DFT results

Zr2Co3 [Fdd2] by DFT (r2SCAN) -> volume of the conventional unit cell (40 atoms) 610.0 Å³
Sn2ZrTiS4Se4 [C2/m] by HSE06+D3(BJ) -> unit cell volume (24 atoms) 533.2 Å³
PrSmThAl4 [Imm2] by DFT (r2SCAN) -> volume of the unit cell (14 atoms) 364.7 Å³, volume per atom 26.05 Å³
HfTeH2 [I4mm] by PET-OMat-S (machine-learned potential) -> cell volume (8 atoms) 119.7 Å³
BaSrZn4AlSn3 [I2_12_12_1] by PET-MAD-S 1.6 (machine-learned potential) -> unit cell volume 955.8 Å³, number of atoms in the cell 40, volume per atom 23.89 Å³
AgAl7 [P4/mmm] by hybrid DFT (HSE06) -> unit cell volume 132.2 Å³, number of formula units Z 1
WPdGe [P4/nmm] by DFT (PBEsol) -> unit cell volume 94.86 Å³, number of formula units Z 2
Pd4HgIn3 [Im-3m] by DFT (PBEsol) -> volume of the unit cell (16 atoms) 273.1 Å³, volume per atom 17.07 Å³
ZrRuCo4 [F-43m] by PET-OMat-S (machine-learned potential) -> cell volume (24 atoms) 312.3 Å³
RuAl2 [Pnma] by PET-OMAD-S (machine-learned potential) -> volume of the unit cell 164.4 Å³, number of atoms in the cell 12
Fe3Pt4Al [P4/mmm] by DFT (r2SCAN) -> unit cell volume (Z = 1) 112.3 Å³, volume per atom 14.04 Å³
Cs8Sb2Te [Immm] by r²SCAN+rVV10 -> volume of the conventional unit cell 1093 Å³, number of atoms in the cell 22
SiGe [I-4m2] by DFT (PBEsol) -> cell volume V 257.4 Å³, number of formula units Z 6
TcSi23O48 [C2] by PBE0 -> cell volume V 1918 Å³, number of formula units Z 2
Ba6GaBiSb [P-6] by SevenNet-0 (machine-learned potential) -> volume of the conventional unit cell 391.2 Å³, number of atoms in the cell 9, volume per atom 43.47 Å³
cubic NaTaO3 [Pm-3m] by DFT (r2SCAN) -> volume of the conventional unit cell 61.35 Å³, number of atoms in the cell 5
WRu3Al2 [P4/mmm] by DFT (PBEsol) -> unit cell volume (6 atoms) 82.01 Å³
Pd7Al [I4/mmm] by hybrid DFT (HSE06) -> unit cell volume (Z = 2) 235.3 Å³
Y2Au7Al12 [P-3] by DFT (r2SCAN) -> volume of the conventional unit cell (21 atoms) 381.4 Å³, volume per atom 18.16 Å³
ferroelectric α-K2ZnBr4 [P21] by HSEsol -> volume of the unit cell 480.9 Å³, number of atoms in the cell 14
Rb2NiAs2 [Cmcm] by r²SCAN+rVV10 -> unit-cell volume (Z = 4) 562.8 Å³
Ho2O3 [R-3c] by DFT (r2SCAN) -> unit cell volume (hexagonal axes) 427.2 Å³, number of atoms in the cell 30
CaNiSb [P4/nmm] by r²SCAN+rVV10 -> unit cell volume 129.4 Å³, number of formula units Z 2, volume per atom 21.56 Å³
CrPt [P4/mmm] by PET-OMat-S (machine-learned potential) -> cell volume (2 atoms) 26.93 Å³